Calculated properties

| Compound | Space group | Functional | Result |
|---|---|---|---|
| orthorhombic intermetallic Sr₂In₃ | Cmce | DFT (r2SCAN) | imaginary part of the dielectric constant due to interband transitions at 3 eV 8.4; imaginary part of the dielectric constant due to interband transitions at 5 eV 4.1 |
| rhombohedral Mg₂Pd₃Si₂ (magnesium palladium silicide) | R3m | DFT (r2SCAN) | imaginary part of the dielectric constant due to interband transitions at 0.5 eV 66; imaginary part of the dielectric constant due to interband transitions at 0.75 eV 38; imaginary part of the dielectric constant due to interband transitions at 1 eV 22; imaginary part of the dielectric constant due to interband transitions at 1.25 eV 17; imaginary part of the dielectric constant due to interband transitions at 1.5 eV 17; imaginary part of the dielectric constant due to interband transitions at 2 eV 7.7 |
| Y3Pd3Al8 | C2/m | DFT (r2SCAN) | imaginary part of the dielectric constant due to interband transitions at 0.5 eV 61; imaginary part of the dielectric constant due to interband transitions at 0.75 eV 48; imaginary part of the dielectric constant due to interband transitions at 1 eV 42; imaginary part of the dielectric constant due to interband transitions at 1.25 eV 35; imaginary part of the dielectric constant due to interband transitions at 1.5 eV 28; imaginary part of the dielectric constant due to interband transitions at 2 eV 21 |
| cubic intermetallic YRh₂Al | Fm-3m | DFT (r2SCAN) | imaginary part of the dielectric constant due to interband transitions at 0.5 eV 75; imaginary part of the dielectric constant due to interband transitions at 0.75 eV 65; imaginary part of the dielectric constant due to interband transitions at 1 eV 50; imaginary part of the dielectric constant due to interband transitions at 1.25 eV 37; imaginary part of the dielectric constant due to interband transitions at 1.5 eV 26; imaginary part of the dielectric constant due to interband transitions at 2 eV 7.2 |
| hexagonal intermetallic ErCuSn | P6₃/mmc | DFT (r2SCAN) | imaginary part of the dielectric constant due to interband transitions at 0.5 eV 12; imaginary part of the dielectric constant due to interband transitions at 0.75 eV 29; imaginary part of the dielectric constant due to interband transitions at 1 eV 49; imaginary part of the dielectric constant due to interband transitions at 1.25 eV 26; imaginary part of the dielectric constant due to interband transitions at 1.5 eV 22; imaginary part of the dielectric constant due to interband transitions at 2 eV 15 |
| YMg2Sb2 | P-3m1 | r2SCAN+rVV10 | imaginary part of the dielectric constant due to interband transitions at 0.5 eV 0.47; imaginary part of the dielectric constant due to interband transitions at 0.75 eV 1.6; imaginary part of the dielectric constant due to interband transitions at 1 eV 3.3; imaginary part of the dielectric constant due to interband transitions at 1.25 eV 10; imaginary part of the dielectric constant due to interband transitions at 1.5 eV 6.8; imaginary part of the dielectric constant due to interband transitions at 2 eV 5.4 |
| tetragonal intermetallic Hf₂ZrNi | P4/mmm | DFT (r2SCAN) | imaginary part of the dielectric constant due to interband transitions at 0.5 eV 88; imaginary part of the dielectric constant due to interband transitions at 0.75 eV 74; imaginary part of the dielectric constant due to interband transitions at 1 eV 50; imaginary part of the dielectric constant due to interband transitions at 1.25 eV 40; imaginary part of the dielectric constant due to interband transitions at 1.5 eV 34; imaginary part of the dielectric constant due to interband transitions at 2 eV 21 |
| rhombohedral intermetallic La₂PdPt | R-3m | DFT (r2SCAN) | imaginary part of the dielectric constant due to interband transitions at 0.5 eV 7.6; imaginary part of the dielectric constant due to interband transitions at 0.75 eV 2.1; imaginary part of the dielectric constant due to interband transitions at 1 eV 12; imaginary part of the dielectric constant due to interband transitions at 1.25 eV 25; imaginary part of the dielectric constant due to interband transitions at 1.5 eV 36; imaginary part of the dielectric constant due to interband transitions at 2 eV 11 |
| Y6As3P2Te | C2/m | DFT (r2SCAN) | imaginary part of the dielectric constant due to interband transitions at 3 eV 9.4; imaginary part of the dielectric constant due to interband transitions at 5 eV 9.5 |
| monoclinic Ta₄Pd₃Te₁₆ (tantalum palladium telluride) | C2/m | r2SCAN+rVV10 | imaginary part of the dielectric constant due to interband transitions at 3 eV 12; imaginary part of the dielectric constant due to interband transitions at 5 eV 8.9 |
| cubic Sc₂Ir₂O₇ (scandium iridium oxide) | Fd-3m | DFT (r2SCAN) | imaginary part of the dielectric constant due to interband transitions at 0.5 eV 19; imaginary part of the dielectric constant due to interband transitions at 0.75 eV 7.5; imaginary part of the dielectric constant due to interband transitions at 1 eV 3.7; imaginary part of the dielectric constant due to interband transitions at 1.25 eV 1.2; imaginary part of the dielectric constant due to interband transitions at 1.5 eV 1.0; imaginary part of the dielectric constant due to interband transitions at 2 eV 0.12 |
| tetragonal intermetallic La₂Ir₄GaSn₃ | P-4m2 | DFT (r2SCAN) | imaginary part of the dielectric constant due to interband transitions at 3 eV 12; imaginary part of the dielectric constant due to interband transitions at 5 eV 8.5 |